[r2SCAN meta-GGA] FeSbS [P21/c]: elastic shear modulus = 105 GPa, Young's modulus = 247 GPa, Poisson ratio (ν) = 0.18, crystal density = 7.05 g/cc, bulk modulus under hydrostatic loading = 128 GPa, universal elastic anisotropy index = 0.20; vs measured: density = 6.91 g/cm³ (gudmundite, calculated from X-ray cell)